DFT results

Formula & Symmetry & Case & Theory & Remark & Result \\
\hline
monoclinic AgP$_{3}$Se$_{6}$ & No. 5 & p-type carriers & r²SCAN+SOC & The undoped crystal's own electrons and holes change the coefficient by 10 μV/K or more up to 10¹⁸ per cm³ at 900 K, and the second set's often at heavier doping and lower temperature too. Those values hang on the gap, and on giving electrons and holes the same relaxation time. r2SCAN usually makes a gap too narrow. HSE06 gives these bands a gap of 1.38 eV & thermoelectric power (TEP) at 300 K with doping of 1e+18 per cubic centimetre 459 uV/K; thermoelectric power (TEP) at 300 K with doping of 1e+19 per cubic centimetre 266 uV/K; thermoelectric power (TEP) at 300 K with doping of 1e+20 per cubic centimetre 110 uV/K; thermoelectric power (TEP) at 300 K with doping of 1e+21 per cubic centimetre 51 uV/K \\
triclinic Ag$_{4}$CaF$_{6}$ & No. 1 & conduction electrons & HSE06+SOC & - & thermoelectric power (TEP) at 300 K with doping of 1e+18 per cubic centimetre -420 uV/K; thermoelectric power (TEP) at 300 K with doping of 1e+19 per cubic centimetre -228 uV/K; thermoelectric power (TEP) at 300 K with doping of 1e+20 per cubic centimetre -77 uV/K \\
SrYO(BO3) & Pnma & holes & r²SCAN+SOC & - & thermoelectric power (TEP) at 300 K with doping of 1e+18 per cubic centimetre 720 uV/K; thermoelectric power (TEP) at 300 K with doping of 1e+19 per cubic centimetre 522 uV/K; thermoelectric power (TEP) at 300 K with doping of 1e+20 per cubic centimetre 325 uV/K; thermoelectric power (TEP) at 300 K with doping of 1e+21 per cubic centimetre 134 uV/K \\
trigonal In$_{2}$SeS$_{2}$ & No. 164 & conduction electrons & HSE06+SOC & - & thermoelectric power (TEP) at 300 K with doping of 1e+18 per cubic centimetre -426 uV/K; thermoelectric power (TEP) at 300 K with doping of 1e+19 per cubic centimetre -233 uV/K; thermoelectric power (TEP) at 300 K with doping of 1e+20 per cubic centimetre -81 uV/K \\